- monoclinic Na2TlBiSe4 [P2/m]: r2SCAN+rVV10 effective mass of electrons 0.28 m_e
- tetragonal Sr4ZnO5 [I4/mmm]: MGGAC effective mass of electrons 0.47 m_e
- trigonal CsAgOsBr6 [P312]: r2SCAN+rVV10 effective mass of electrons 15.00 m_e
- rhombohedral silver niobate [R-3]: DFT-r2SCAN effective mass of electrons 2.00 m_e
- monoclinic NaAgAl2S2Te2 [C2]: DFT-PBEsol effective mass of electrons 0.21 m_e
- cubic argon [Im-3m], external pressure of 2 GPa: HSE06+D3 effective mass of electrons 0.52 m_e; vs experimental value: Ar (solid, Fm-3m) at ambient pressure: electron mass = 0.45 m_e (from Wannier series of CH3I impurity, impurity exciton spectra)
- KLiP2O6 [C2/c]: DFT-r2SCAN effective mass of electrons 0.57 m_e
- monoclinic Ca2TiO4 [P21/c]: DFT-r2SCAN effective mass of electrons 2.80 m_e
- monoclinic Cs6ZnCoO5 [Cm]: r2SCAN+U+rVV10 effective mass of electrons 0.43 m_e
- tetragonal MgAg2GeS4 [I-4]: DFT-PBEsol effective mass of electrons 0.17 m_e
- orthorhombic ordered Sb2Se1.5S1.5 [Pmc21]: r2SCAN+rVV10 effective mass of electrons 0.41 m_e
- metanatrolite (Na2Al2Si3O10) [C2]: DFT-r2SCAN effective mass of electrons 0.48 m_e
- monoclinic RbNaInCl3 [P21/m]: r2SCAN+rVV10 effective mass of electrons 1.10 m_e
- monoclinic NpO2Cl [P21/m]: r2SCAN+rVV10 effective mass of electrons 4.00 m_e
- InSbS [C2/m]: r2SCAN+D4 effective mass of electrons 0.20 m_e
- monoclinic C12H14N2O6S [C2/c]: r2SCAN+rVV10 effective mass of electrons 3.90 m_e
- tetragonal Rb2TeI6 [P4/mnc]: r2SCAN+rVV10 effective mass of electrons 0.51 m_e
- orthorhombic BiMgGaS4 [Imma]: DFT-r2SCAN effective mass of electrons 0.24 m_e
- monoclinic LaNbSe4 [P2/c]: TASK effective mass of electrons 1.10 m_e
- monoclinic BaInBrCl2 [P21/m]: r2SCAN+rVV10 effective mass of electrons 1.10 m_e
- rhombohedral Na2AgPmBr6 [R3]: r2SCAN+rVV10 effective mass of electrons 0.99 m_e
- monoclinic Ba3La2UN6 [C2/m]: DFT-r2SCAN effective mass of electrons 0.71 m_e
- tetragonal InGaAl2Sb4 [P-4m2]: SCAN (remark: doubtful) effective mass of electrons 0.12 m_e
- tetragonal RbNaZn2P2 [P4mm]: r2SCAN+D4 effective mass of electrons 0.19 m_e
- triclinic MnTaO3F [P-1]: r2SCAN+U effective mass of electrons 2.70 m_e
- Cs3LaNd2Se6 [C2/m]: r2SCAN+rVV10 effective mass of electrons 0.52 m_e
- trigonal AcUZrO6 [P-31c]: r2SCAN+U effective mass of electrons 7.20 m_e
- monoclinic Zn4SeTe2S [Cm], [001] axis strained uniaxially by +0.8%: DFT-HSE06 effective mass of electrons 0.16 m_e
- monoclinic Rb2GaPu3O12 [C2/m]: DFT-r2SCAN effective mass of electrons 5.40 m_e
- orthorhombic RbAuH2I4 [I222]: DFT (LDA) effective mass of electrons 0.31 m_e
- triclinic LiSn(PO4)(OH) [P-1]: DFT-r2SCAN effective mass of electrons 1.10 m_e
- orthorhombic Ca3VN3 [Cmcm]: DFT-r2SCAN effective mass of electrons 1.10 m_e